Computed values

crystal	space group	theory	remark	net magnetic moment [μB/atom]
monoclinic VCr2CoAs3	P21/m	r²SCAN+rVV10	-	0.0
monoclinic YbIrF7	P21	r2SCAN	-	0.2
monoclinic FeNF2	C2/m	r²SCAN+U+rVV10	-	1.0
GdPd5As	P4/mmm	r2SCAN	-	0.0
hexagonal MnZrO3	P63cm	r²SCAN+U	-	0.3
hexagonal ErNi6Ge4	P-6m2	r2SCAN	4f moments left out	0.0
tetragonal Zr2Ta2NbAl15	I4mm	r2SCAN	-	0.0
monoclinic Zn2Ge2AsP3	C2	r2SCAN	-	0.0
tetragonal Zr2VZn	P4/mmm	r2SCAN	-	0.0
cubic Gd4IrCd	F-43m	r2SCAN	-	0.6
triclinic KAgHF6	P1	r2SCAN	-	0.0
monoclinic K2HgF5	C2/c	r2SCAN	-	0.0